## BiTeSe in C2/m
MS-B86bl results
enthalpy of formation: -0.17 eV/atom

## Fe<sub>7</sub>Pt<sub>4</sub>Ga in Pmmm, double counting: fixed, bands: pbesol, kelvin: 600
PBEsol+DMFT at 600 K with a fixed double counting results
smaller of the magnetic-ion shares of the valence and conduction band edge states in DMFT, taken as 0 when no gap exists or a wide band sets it: 0.00 %
site-averaged persistent magnetic moment μ_Fe in DMFT: 2.37 Bohr magnetons

## rutile SnO<sub>2</sub>, Ga replacing Sn next to Zn replacing Sn
HSE06 results
remark: the host may rearrange around Ga_Sn–Zn_Sn(-1)
complex binding energy (> 0 is attractive) for Fermi energy at mid-gap: 0.18 eV

## K<sub>2</sub>AuCuTe<sub>2</sub> in C2/m
TASK results
computed E<sub>g</sub> (direct): 2.190 eV

## Mn<sub>2</sub>GeI<sub>6</sub> in P-31m
r2SCAN+U+rVV10 results
m<sub>h</sub> (∥ ab): 2.1 m_0
effective hole mass along the crystallographic c axis: 1.1 m_0

## Cmcm ScGe2(010) on I4/mcm AgAuF4(100)
r2SCAN+rVV10 with HSE06 band edges results
remark: this method failed a lab check: a barrier's change between two metals on one substrate
barrier height Φ<sub>Bn</sub>: 0.45 eV
barrier height Φ<sub>Bp</sub>: 1.85 eV

## Ti<sub>3</sub>V in Fm-3m
r2SCAN results
unscreened plasma energy of the conduction electrons: 3.96 eV
lowest plasmon energy: 9.06 eV
solar absorptance at zero transmittance: 46 %
visible transmittance T<sub>vis</sub> at a film thickness of 10 nm: 31 %
average interband contribution to Im(ε) in the 800–2500 nm range: 31

## BaCrO<sub>4</sub> in Cmcm
r2SCAN results
hole effective mass along [100]: 4.2 m_0
effective hole mass parallel to b: 5.5 m_0
effective hole mass along the crystallographic c axis: 7.6 m_0

## Al<sub>3</sub>O<sub>4</sub>(OH) in C2
r2SCAN results
atomic volume: 7.8 Å3/atom

## Ca<sub>3</sub>AsBrCl<sub>2</sub> in P4/mmm
GAM results
wavenumber of the lowest-lying optical phonon at the Brillouin zone centre (negative if imaginary): -81.91 cm-1
ε<sub>∞</sub> (isotropic average): 4.553
directionally averaged long-wavelength refractive index: 2.134

## trigonal Cs2RuF6 in P-3m1
PBEsol results
shear modulus (VRH average): 9.32 GPa
VRH Young's modulus: 24.48 GPa
elastic constant C<sub>11</sub>: 42.06 GPa
elastic constant C<sub>12</sub>: 20.08 GPa
elastic constant C<sub>13</sub>: 13.44 GPa
elastic constant C<sub>33</sub>: 26.78 GPa

## LiGaCr<sub>4</sub>Se<sub>8</sub> in F-43m
r2SCAN results
C<sub>11</sub>: 96.5 GPa
C<sub>12</sub>: 49.9 GPa
C<sub>44</sub>: 38.5 GPa

## rock-salt MgSe in Fm-3m, Al on Mg's site, in the growth that favours it most
r2SCAN with HSE06 band edges results
defect formation energy with E<sub>F</sub> halfway between the VBM and CBM: 0.19 eV

## Hf3Zr3GaSb2 in P-62m, (0001) surface, ending in Zr3Ga over Hf3Sb2
r2SCAN results
WF: 3.24 eV

## InP in P-6m2
r2SCAN results
D<sub>calc</sub>: 5.610 g/cm3
average nearest-neighbor distance ⟨d<sub>NN</sub>⟩: 2.789 Å
lattice parameter a: 3.822 Å
cell parameter along the c axis: 3.412 Å
closest interatomic contact involving indium: 2.789 Å
experiment: InP (zincblende, F-43m): density 4.8 g/cm³

## TiCoSi<sub>4</sub> in R-3m, (11-20) facet, 7.2-Å-thick slab
HSEsol results
density of states N(E) averaged over approximately E<sub>F</sub> ± 0.2 eV: 0.391 states/eV per atom